Calculated properties

According to DFT (r2SCAN), KNaBeF4 [P21/m, no. 11] has a distance to the next valence band of 0.01 eV.
At the r²SCAN+rVV10 level, BaYAlS4 [P21/m, no. 11] shows a distance to the next valence band of 0.29 eV.
According to DFT (r2SCAN), BaMoO4 [I41/amd, no. 141] has a distance to the next valence band of 0.00 eV.
According to DFT (r2SCAN), Ta4Ir5Sb5 [I-4, no. 82] has a distance to the next valence band of 0.04 eV.
According to r²SCAN+rVV10, Ho3NTe3 [P21/c, no. 14] has a distance to the next valence band of 0.21 eV.
At the DFT (r2SCAN) level, BaGa2Si2O8 [P21/c] shows a distance to the next valence band of 0.00 eV.
At the DFT (r2SCAN) level, Lu2Te4O11 [C2/c, no. 15] shows a distance to the next valence band of 0.12 eV.
At the r²SCAN+rVV10 level, K2CuGeBr5 [Cmc21] shows a distance to the next valence band of 0.00 eV.
At the r²SCAN+rVV10 level, BaPdTe [P-6m2, no. 187] shows a distance to the next valence band of 0.00 eV.
At the DFT (r2SCAN) level, Ca2ZrSnO6 [R3, no. 146] shows a distance to the next valence band of 0.01 eV.
According to r²SCAN+rVV10, C3H2N6O2 [P212121] has a distance to the next valence band of 0.00 eV.
According to r²SCAN+rVV10, Cs3Bi2Br9 [P-3m1, no. 164] has a distance to the next valence band of 0.52 eV.
According to r²SCAN+rVV10, Fr5H3Br2 [C2/m] has a distance to the next valence band of 0.18 eV.
At the DFT (r2SCAN) level, TlIn5S8 [Cm, no. 8] shows a distance to the next valence band of 0.01 eV.
At the r²SCAN+rVV10 level, AgIrTe2 [R-3m, no. 166] shows a distance to the next valence band of 0.00 eV.
According to r²SCAN+rVV10, Rb2SBr6 [Fm-3m] has a distance to the next valence band of 0.00 eV.
According to DFT (r2SCAN), PrBiO2Cl2 [P4mm, no. 99] has a distance to the next valence band of 0.52 eV.
According to r²SCAN+rVV10, C7H7BO3 [Cc] has a distance to the next valence band of 0.17 eV.
At the r²SCAN+rVV10 level, LiMgBrCl2 [P21/m, no. 11] shows a distance to the next valence band of 0.00 eV.
According to r²SCAN+rVV10, C17H13N3OS [P21/m, no. 11] has a distance to the next valence band of 0.47 eV.
According to DFT (r2SCAN), Rb3AlO3 [C2/m, no. 12] has a distance to the next valence band of 0.00 eV.
According to DFT (r2SCAN), RaZr(AsO4)2 [C2/m, no. 12] has a distance to the next valence band of 0.04 eV.
At the r²SCAN+rVV10 level, LaIn2AlS6 [C2/c, no. 15] shows a distance to the next valence band of 0.13 eV.
According to DFT (r2SCAN), CsMoO3(IO3) [Pna21, no. 33] has a distance to the next valence band of 0.00 eV.